Calculations on Y4Au3Al (Pmm2) with DFT (r2SCAN) yield a formation energy of -0.81 eV atom⁻¹.
Calculations on MoRh6Ga (P4/mmm) (+2.4% uniaxial strain along [100]) with optB88-vdW yield an electronic DOS in a window of about ±0.2 eV centered on the Fermi energy of 0.682 states/eV per atom.
With r2SCAN with HSE06 band edges, we obtain for Se on As's site in ZnAs2 (P43212) (site 8b at 0.0 0.98 0.87) a ZPL energy for hole capture by the 0 charge state of 1.19 eV, a Franck–Condon shift for hole capture at charge 0 of 0.13 eV, an average phonon energy for hole capture in charge state 0 of 20 meV, a lower bound on the Huang–Rhys factor S for hole capture in charge state 0 of 6.3, a crossing-point barrier for nonradiative multiphonon hole capture by the center in charge state 0 of 2.24 eV and a peak emission energy Eem for hole capture at charge 0 (if radiative) of 1.06 eV.
With r2SCAN+rVV10, we obtain for CsCl-type MgRh (Pm-3m) a magnetization M of 0.00 μB per atom.
Calculations on Ag8SF6 (R-3) (+1.5% biaxial strain in the (10-10) plane, other dimensions held) with DFT (PBEsol) yield an elastic strain energy of 3.146 meV atom⁻¹ and an average in-plane stress (σxx + σyy)/2 (tensile > 0) of 2.079 GPa.
With DFT (r2SCAN), we obtain for ScCmO4 (P4/mmm) a formation energy E_f calculated with spin–orbit coupling (SOC) of -3.007 eV atom⁻¹ and a density of states at the Fermi level with spin-orbit coupling of 0.33 per eV per atom.
With r2SCAN+U, we obtain for Fr3CrF7 (Pbam) a Vzz(Cr) of 11.0 ×10²¹ V/m², a Cr quadrupolar asymmetry parameter ηQ of 0.00, a size of the Cr NMR quadrupolar coupling CQ of 39.9 MHz and a highest NQR transition frequency for Cr of 20.0 MHz.
With DFT (r2SCAN), we obtain for MoCo2Ru (Pmm2) an average volume per atom of 12.5 Å³ per atom.
With TM, we obtain for Fe2CoNiB4 (Pm) (Amm2 ordered phase) an electronic DOS in a window of about ±0.4 eV centered on the Fermi energy of 0.458 states/eV per atom, a spin polarisation near the Fermi level of -2.47 % and a max. atomic spin moment ms of 1.036 Bohr magnetons.
Calculations on chalcopyrite AgInS2 (I-42d) with DFT (PBEsol) (remark: doubtful: the gap is so narrow that the bands may be inverted) yield a reciprocal of the direction-averaged inverse hole effective mass of 0.150 m_0.
Calculations on antisite La on the Zn sublattice (La_{Zn}) in La2ZnTiO6 (P2_1/c) (under the most favorable growth conditions for the defect) with r2SCAN with HSE06 band edges (remark: further charges may be stable) yield a formation energy ΔEf with the Fermi level at the center of the bandgap of 1.72 eV.
With SevenNet-l3i5 (machine-learned potential), we obtain for PdNi6Co3Sn2 (P-3m1) an elastic constant C11 of 248.7 GPa, an elastic constant C12 of 137.8 GPa, an elastic constant C13 of 95.20 GPa, an elastic constant C33 of 234.1 GPa and an elastic constant C44 of 15.61 GPa.
Calculations on NiHfTe (Cmcm) with r2SCAN+rVV10 yield a density of states at the Fermi level with spin-orbit coupling of 0.51 per eV per atom.
With TM, we obtain for Ni2In-type Mg2Sn (P63/mmc) an electronic DOS in a window of about ±0.2 eV centered on the Fermi energy of 0.407 states/eV per atom.
Calculations on Ba6Ge2NH (P2_1/c) with r2SCAN+rVV10 yield an electron effective mass mn* (density of states) of 0.99 m_0, a NC (300 K) of 2.5e+19 per cm³, a gap to the next-higher conduction band of 0.13 eV, a mh of 0.88 m_0, a density of states effective mass of holes of 3.0 m_0 and a valence-band effective DOS at 300 K of 1.3e+20 per cm³.
Calculations on MgHfSiO5 (Cc) with hybrid DFT (HSE06) yield a computed band gap Eg of 6.22 eV.
Calculations on P63/mmc Ti2AlN(10-10) on P21/c CaTiSiO5(100) with r2SCAN+rVV10 (remark: this method failed a lab check: work of separation) yield a work of separation (WoS) of 0.906 J m-2.
Calculations on RbSnBr2F (P2_1/m) with r2SCAN+rVV10 yield a Vzz(Rb) of -1.09 ×10²¹ V/m², a Rb quadrupolar asymmetry parameter ηQ of 0.62, a size of the Rb NMR quadrupolar coupling CQ of 3.51 MHz, a highest NQR transition frequency for Rb of 1.86 MHz, a Vzz(Sn) of -15.3 ×10²¹ V/m² and a Sn quadrupolar asymmetry parameter ηQ of 0.18.
With r2SCAN+rVV10, we obtain for Ba2SrAlO (P4/mmm) a size of the Sr NMR quadrupolar coupling CQ of 96.7 MHz, a highest NQR transition frequency for Sr of 16.1 MHz, a Vzz(Al) of 2.63 ×10²¹ V/m², an Al quadrupolar asymmetry parameter ηQ of 0.00, a size of the Al NMR quadrupolar coupling CQ of 9.32 MHz and a highest NQR transition frequency for Al of 2.79 MHz.
With r2SCAN with HSE06 band edges, we obtain for B-site Si (Si_{B}) in CoBO3 (R-3c) (atomic chemical potentials pinned by the products of host decomposition) a formation energy ΔEf with the Fermi level at the center of the bandgap of 1.87 eV.
With hybrid DFT (HSE06), we obtain for Ba2NdBiO6 (C2/m) (remark: 4f levels left out) a computed band gap Eg of 3.49 eV.
With DFT (r2SCAN), we obtain for MgV2S6 (C2/m) (+1.5% biaxial strain parallel to (001)) (remark: doubtful) a static k value of 18.5.
Calculations on the (12-1) face of Mn2O(BO3) (P2_1/c) (O termination above O, O and 2 O) with r2SCAN+U yield a surface formation energy of 0.63 J m-2.
Calculations on Sr3AuAl3Ge2 (P-62m) with DFT (r2SCAN) yield an elastic tensor component C11 of 89.1 GPa, an elastic tensor component C12 of 35.8 GPa, an elastic tensor component C13 of 35.3 GPa, an elastic tensor component C33 of 127 GPa and an elastic tensor component C44 of 57.0 GPa.